Calculated properties

| Compound | Space group | Case | Theory | Result |
|---|---|---|---|---|
| V2MoTe6 | No. 12 | - | r2SCAN+rVV10 | energy above hull 117 meV/atom; cohesive energy 3.78 eV/atom; states at Fermi level 0.34 per eV per atom; unenhanced Sommerfeld coefficient 7.29 mJ/(mol K²); density 6.92 g/cm³; formation energy with spin-orbit coupling -0.346 eV/atom |
| BaHgGe2O6 | No. 2 | - | PET-MAD, harmonic, on a structure that the potential relaxed and DFT didn't | ratio of the lowest phonon gap's upper edge to its lower (1 if there is no gap) by a learned potential 1.02; zero-point energy by a learned potential 63.8 meV per atom; vibrational entropy at 298 K by a learned potential 241 J/(mol K) |
| Ba4Nb2O9 | No. 150 | - | r2SCAN, harmonic | ratio of the lowest phonon gap's upper edge to its lower (1 if there is no gap) by r2SCAN 1.03; zero-point energy by r2SCAN 53.1 meV per atom; vibrational entropy at 298 K by r2SCAN 393 J/(mol K) |
| HfTiGe | No. 129 | +3% biaxial strain parallel to (110), zero out-of-plane strain | PBEsol+DMFT | electronic heat capacity coefficient γ 7.434 mJ/(mol K²) |
| CrIr2 | No. 12 | - | PBEsol+DMFT | electronic heat capacity coefficient γ 7.842 mJ/(mol K²) |
| PtRh | No. 166 | - | DFT (PBEsol) | entropy at 298.15 K 72.00 J/(mol K) |
| In4Ga | No. 125 | - | DFT (r2SCAN) | cohesive energy 2.48 eV/atom; states at Fermi level 0.49 per eV per atom; unenhanced Sommerfeld coefficient 5.80 mJ/(mol K²); density 6.93 g/cm³ |
| Mn2Co | No. 62 | - | DFT (r2SCAN) | energy above hull 152 meV/atom; cohesive energy 3.80 eV/atom; states at Fermi level 0.70 per eV per atom; unenhanced Sommerfeld coefficient 4.95 mJ/(mol K²); density 7.36 g/cm³ |
| La6Ag2CN | No. 14 | - | DFT (r2SCAN) | energy above hull 19 meV/atom; cohesive energy 4.65 eV/atom; states at Fermi level 0.84 per eV per atom; unenhanced Sommerfeld coefficient 19.8 mJ/(mol K²); density 6.67 g/cm³ |
| TaFeB | No. 189 | - | DFT (r2SCAN) | isochoric heat capacity (50 K) 8.1 J/(mol K); isochoric heat capacity (100 K) 26.4 J/(mol K); isochoric heat capacity (200 K) 49.2 J/(mol K); isochoric heat capacity (298 K) 60.0 J/(mol K); isochoric heat capacity (600 K) 70.5 J/(mol K); isochoric heat capacity (1000 K) 73.2 J/(mol K) |
| HfTa3Mo4 | No. 123 | - | DFT (r2SCAN) | energy above hull 55 meV/atom; cohesive energy 6.72 eV/atom; states at Fermi level 0.96 per eV per atom; unenhanced Sommerfeld coefficient 18.16 mJ/(mol K²); density 13.53 g/cm³; formation energy with spin-orbit coupling -0.131 eV/atom |
| MnSnSb | No. 70 | - | DFT (r2SCAN) | energy above hull 180 meV/atom; cohesive energy 2.99 eV/atom; states at Fermi level 0.57 per eV per atom; unenhanced Sommerfeld coefficient 4.02 mJ/(mol K²); density 7.66 g/cm³; formation energy with spin-orbit coupling 0.028 eV/atom |
| NbW3 | Fm-3m | - | PBEsol+DMFT | electronic heat capacity coefficient γ 4.160 mJ/(mol K²) |
| BaPa4O10 | No. 166 | - | DFT (r2SCAN) | energy above hull 12 meV/atom; cohesive energy 7.53 eV/atom; states at Fermi level 0.32 per eV per atom; unenhanced Sommerfeld coefficient 11.4 mJ/(mol K²); density 9.43 g/cm³; formation energy with spin-orbit coupling -3.823 eV/atom |
| Ta2MoAu | Fm-3m | - | PBEsol+DMFT | electronic heat capacity coefficient γ 6.192 mJ/(mol K²) |
| MgZnO2 | No. 129 | - | a learned potential, harmonic, at constant volume, on a structure that the potential relaxed and DFT didn't | harmonic heat capacity at 298 K by a learned potential 78.0 J/(mol K) |